At the DFT (r2SCAN) level, barium uranate (No. 57) shows a total spin moment per formula unit of 0.00 μB.
At the optB88-vdW level, HfTiCr2N4 (No. 10) (remark: another spin order may be lower) shows a total spin moment per formula unit of 4.10 μB.
At the DFT (r2SCAN) level, PbV2O6 (C2/c) shows a total spin moment per formula unit of 0.00 μB.
At the DFT (r2SCAN) level, Li2CuCoO4 (No. 74) shows a total spin moment per formula unit of 0.00 μB.
At the DFT (r2SCAN) level, Pr3GaO6 (Cmc21) (remark: 4f moments left out) shows a total spin moment per formula unit of 0.00 μB.
At the DFT (r2SCAN) level, In3Mn3V2O14 (No. 157) (remark: another spin order may be lower) shows a total spin moment per formula unit of 11.99 μB.
At the DFT (r2SCAN) level, Y5Pd2Bi (I4/mcm) shows a total spin moment per formula unit of 0.00 μB.
According to r²SCAN+rVV10, cesium sodium gadolinium chloride (No. 225) has a total spin moment per formula unit of 7.0 μB.